* SnOS [#166]: r2SCAN+rVV10 cell volume (hexagonal axes, Z = 6) 306.5 Å³
* Sr₅CoP₄ [#11]: r²SCAN cell volume V (Z = 2) 552.4 Å³
* alpha-tin(II) sulfide [#62]: HSE unit cell volume 202.2 Å³, number of formula units Z 4
* TiMnCo₄ [#216]: r²SCAN (remark: doubtful) unit cell volume (Z = 4) 293.7 Å³
* Ga₃P₂Sb [#119]: GGA-PBEsol cell volume 271.9 Å³, number of atoms in the cell 12
* W₅V₃ [#65]: r²SCAN unit cell volume (16 atoms) 238.1 Å³, volume per atom 14.88 Å³
* Sb₂Ti₄O₁₁ [#12]: GGA-PBEsol cell volume (34 atoms) 407.1 Å³
* TbErAg₂Se₄ [#35]: r²SCAN unit-cell volume 389.0 Å³, number of formula units Z 2
* GaAlO₃ [#8]: GGA-PBE cell volume (20 atoms) 207.1 Å³, volume per atom 10.35 Å³
* TiSn2 [Fddd]: r²SCAN cell volume 1075 Å³, number of formula units Z 16
* Cs₂ZnCdCl₃Br₃ [#156]: GGA-PBE volume of the unit cell 338.0 Å³, number of formula units Z 1, volume per atom 33.80 Å³
* RhInBi [Fmmm]: r²SCAN unit cell volume 513.8 Å³, number of atoms in the cell 24, volume per atom 21.41 Å³
* Cs₂Cu₂Cl₂IBr [#38]: HSE unit cell volume 530.4 Å³, number of formula units Z 2, volume per atom 33.15 Å³
* AlB₃P₃As [#6]: SG4 cell volume 112.0 Å³, number of atoms in the cell 8, volume per atom 14.00 Å³
* Ni₂RhIr₂ [#71]: r²SCAN volume of the conventional unit cell (10 atoms) 127.9 Å³, volume per atom 12.79 Å³
* FeCoSi [Pnma]: r²SCAN volume of the conventional unit cell 137.0 Å³, number of formula units Z 4
* FePdAs [#129]: r2SCAN-L cell volume (Z = 2) 85.62 Å³
* SrAlSi₅O₂N₇ [#1]: r²SCAN unit cell volume 195.4 Å³, number of atoms in the cell 16, volume per atom 12.21 Å³
* Gd₃SnN [#221]: MACE-MPA-0 (machine-learned potential) unit cell volume (Z = 1) 115.2 Å³
* Rb₃NiH₆ [#225]: HSE volume of the conventional unit cell (40 atoms) 665.8 Å³, volume per atom 16.65 Å³
* NaCl-type calcium telluride: HSE cell volume 259.8 Å³, number of atoms in the cell 8
* Ti₄N₃ [#65]: r²SCAN volume of the unit cell 150.1 Å³, number of formula units Z 2, volume per atom 10.72 Å³
* La2OSe2 [Cmc21]: GGA-PBEsol unit cell volume (20 atoms) 485.3 Å³
* cupric sulfide [#186]: PET-OMat-S (machine-learned potential) unit-cell volume 211.5 Å³, number of formula units Z 6